Simulation summary

According to r²SCAN, NiPtAg2 (P4mm) has a cell volume V (4 atoms) of 60.40 Å³ and a volume per atom of 15.10 Å³. At the r²SCAN level, Al2TeSe2 (I41md) shows a conventional cell volume (Z = 4) of 579.0 Å³. At the rev-vdW-DF2 level, antiperovskite Sc3InN (Pm-3m) shows a unit cell volume of 87.60 Å³, a number of formula units Z of 1 and a volume per atom of 17.52 Å³. According to r²SCAN, Ag3Au2Zn3 (Pmmm) has a conventional cell volume of 128.4 Å³ and a number of formula units Z of 1. At the HSE12s+SOC level, Hf3VCo2Ge3 (Amm2) shows a cell volume (18 atoms) of 286.9 Å³. At the r²SCAN level, Cr4CoAlB4 (Pmm2) shows a conventional cell volume of 90.50 Å³ and a number of formula units Z of 1. According to PBE, Sc2Hf5O13 (P1) has a unit cell volume (Z = 1) of 231.8 Å³. According to PBE, KBrO3 (R3m) has a unit cell volume (hexagonal axes) of 281.2 Å³ and a number of atoms in the cell of 15. According to PBE, Zn4SeO3 (P-43m) has a volume of the unit cell (Z = 1) of 117.0 Å³. According to PET-OMat-S (machine-learned potential), HfNi2Si2 (I4/mmm) has a unit cell volume of 135.3 Å³ and a number of formula units Z of 2. At the PBE0 level, O2F2 (C2) shows a unit-cell volume (Z = 2) of 161.8 Å³. According to r2SCANh, HfRh3 (Pm-3m) has a volume of the unit cell of 59.48 Å³ and a number of atoms in the cell of 4.